Ag$_{5}$MgCl$_{12}$ (space group C2/m, No. 12)
functional: r²SCAN+rVV10
unit cell volume (36 atoms): 833.0 Å³
volume per atom: 23.14 Å³

TaRuCu (space group I4mm, No. 107)
functional: PBEsol
cell volume V: 85.67 Å³
number of atoms in the cell: 6

CuAu-ordered GaAlAs2 (space group P-4m2)
functional: PW91
unit cell volume (4 atoms): 94.78 Å³
volume per atom: 23.70 Å³

Cu$_{3}$Ru$_{3}$Nb$_{2}$ (space group P$\bar{3}$m1, No. 164)
functional: PET-OMat-S (machine-learned potential)
volume of the conventional unit cell (Z = 2): 230.9 Å³

CaLaPd$_{4}$Ge$_{2}$ (space group P$\bar{6}$m2, No. 187)
functional: r2SCAN
unit cell volume: 160.9 Å³
number of atoms in the cell: 8

Tl24Mg3SnCl32 (space group Pm-3m)
functional: HSEsol
cell volume (Z = 1): 1992 Å³

A15 Ti$_{3}$Ir
functional: HSEsol
conventional cell volume (Z = 2): 120.8 Å³

Cu$_{2}$Au$_{3}$Ga$_{2}$ (space group C2/m, No. 12)
functional: r2SCAN
conventional cell volume (14 atoms): 216.9 Å³

TaNbMo$_{2}$ (space group P2/m, No. 10)
functional: revPBE
conventional cell volume: 68.37 Å³
number of formula units Z: 1

antiperovskite La$_{3}$PbC
functional: PBE
volume of the conventional unit cell (5 atoms): 146.6 Å³

manganic oxide (space group Fdd2, No. 43)
functional: r²SCAN+U
unit cell volume (40 atoms): 404.8 Å³

Sr$_{8}$Pd$_{23}$MoO$_{32}$ (space group I$\bar{4}$m2, No. 119)
functional: r2SCAN
cell volume V (128 atoms): 1606 Å³

orthorhombic perovskite barium metatitanate
functional: MACE-MPA-0 (machine-learned potential)
volume of the unit cell (Z = 2): 134.9 Å³

Pt$_{2}$TeSe$_{4}$ (space group P2$_{1}$/m, No. 11)
functional: r²SCAN+rVV10
unit-cell volume (14 atoms): 306.5 Å³

CsAg$_{3}$Se$_{2}$ (space group C2/m, No. 12)
functional: r²SCAN+rVV10
conventional cell volume (Z = 4): 613.9 Å³
volume per atom: 25.58 Å³

TiPt$_{2}$S$_{3}$Se$_{3}$ (space group P3m1, No. 156)
functional: optB88-vdW
unit cell volume: 191.6 Å³
number of atoms in the cell: 9